Simulation summary

optB88-vdW run on monoclinic Zn₃AsCl₃ (Pm) finished: cell volume (Z = 1) = 178.0 Å³
HSE12 run on BaCaGe2O6 (Fm-3m) finished: cell volume = 443.0 Å³, number of formula units Z = 4, volume per atom = 11.07 Å³
r2SCAN run on monoclinic Mo₉Hf₇Si₈ (Pm) finished: cell volume = 389.0 Å³, number of atoms in the cell = 24, volume per atom = 16.21 Å³
PBEsol run on Nb4AlC2P (P-6m2) finished: cell volume = 111.0 Å³, number of atoms in the cell = 8
HSEsol run on fcc Ir (Fm-3m) finished: cell volume (4 atoms) = 54.96 Å³
SevenNet-0 (machine-learned potential) run on cubic AlSb finished: cell volume = 241.9 Å³, number of atoms in the cell = 8, volume per atom = 30.24 Å³
r2SCAN+U run on layered MnLi₂O₃ (C2/m) finished: cell volume (Z = 4) = 197.3 Å³
r2SCAN run on triclinic MoW₃Cu₄O₁₆ (P1) finished: cell volume = 266.9 Å³, number of formula units Z = 1
PET-OMat-S (machine-learned potential) run on tetragonal IrFeTi₂ (P4/mmm) finished: cell volume (4 atoms) = 56.29 Å³
PBEsol run on alpha-WB (I41/amd) finished: cell volume = 164.5 Å³, number of formula units Z = 8
r2SCAN+U run on monoclinic NiAg₂GeO₄ (P2/m) finished: cell volume = 94.88 Å³, number of formula units Z = 1
SevenNet-0 (machine-learned potential) run on Ruddlesden–Popper Zr₂Ba₃O₇ finished: cell volume = 399.9 Å³, number of formula units Z = 2
PBE run on ZrTa3Si4 (Pmm2) finished: cell volume (Z = 1) = 133.0 Å³
SevenNet-0 (machine-learned potential) run on Ga2Al2P3Bi (P3m1) finished: cell volume = 185.0 Å³, number of atoms in the cell = 8
r2SCAN run on tetragonal CuNa₂AsS₄ (I4̄2m) finished: cell volume = 363.3 Å³, number of atoms in the cell = 16
PBEsol run on cubic BiZrBaNaO₆ (F4̄3m) finished: cell volume = 575.1 Å³, number of atoms in the cell = 40, volume per atom = 14.38 Å³
HSE06 run on hexagonal AgNaF₂ (P6₃/mmc) finished: cell volume (Z = 2) = 110.2 Å³, volume per atom = 13.78 Å³
PBEsol run on monoclinic SnC₃O₈ (C2) finished: cell volume (24 atoms) = 226.5 Å³, volume per atom = 9.437 Å³
MACE-MPA-0 (machine-learned potential) run on cubic Ag₂Au (Fm3̄m) finished: cell volume (Z = 4) = 266.0 Å³, volume per atom = 22.17 Å³
r2SCAN+U run on monoclinic Na₅Ni₂C₂O₁₄P₂ (Pm) finished: cell volume (Z = 1) = 292.8 Å³
r2SCAN run on rhombohedral Lu₃Gd₅O₁₂ (R3̄) finished: cell volume (hexagonal axes) = 1804 Å³, number of atoms in the cell = 120, volume per atom = 15.03 Å³
r2SCAN run on trigonal Zr₃InC₂Bi (P3m1) finished: cell volume = 129.8 Å³, number of formula units Z = 1
r2SCAN run on triclinic W₁₅OsSc₁₆N₄₈ (P1) finished: cell volume (80 atoms) = 926.4 Å³, volume per atom = 11.58 Å³
MACE-MPA-0 (machine-learned potential) run on Cs2PdH4 (P42/mnm) finished: cell volume (Z = 2) = 345.2 Å³
PBE run on orthorhombic SnPbSTe (Pmm2) finished: cell volume = 127.8 Å³, number of formula units Z = 1
r2SCAN run on CoSe (P63/mmc) finished: cell volume = 57.77 Å³, number of formula units Z = 2
r2SCAN run on trigonal HfS₂ (P3̄m1) finished: cell volume (3 atoms) = 70.71 Å³
r2SCAN+U run on orthorhombic VTl₂O₃ (Pnma) finished: cell volume = 455.8 Å³, number of atoms in the cell = 24
PBE run on orthorhombic AuSr (Cmcm) finished: cell volume = 241.4 Å³, number of atoms in the cell = 8, volume per atom = 30.18 Å³
r2SCAN run on rhombohedral MgPb₄Se₂Te₃ (R3m) finished: cell volume (hexagonal axes) = 926.9 Å³, number of atoms in the cell = 30
r2SCAN run on rhombohedral Ge₄Mo₃N₉ (R3m) finished: cell volume (hexagonal axes, 48 atoms) = 545.3 Å³
r2SCAN run on trigonal Rh₉Ta₂Zr (P3̄m1) finished: cell volume (Z = 1) = 175.9 Å³, volume per atom = 14.66 Å³